Crystal & Symmetry & Functional & Result \\
\hline
SrPt(PO4)2 & C2/m & DFT (r2SCAN) & E$_{hull}$ 0.0 meV atom⁻¹; cohesive energy 5.29 eV/atom; volumetric mass density 5.14 g/cm3; formation energy with SOC -2.218 eV/atom \\
Rh5Ga2P & Pbam & DFT (r2SCAN) & average interband ε₂ between 800 and 2500 nm 40 \\
Sr2CuCrO3S & P4/nmm & DFT (r2SCAN) & m$_e$* 3.20 m₀ \\
MgCa$_5$S$_6$ & C2/m & PBE0 & theoretical band gap 4.2 eV \\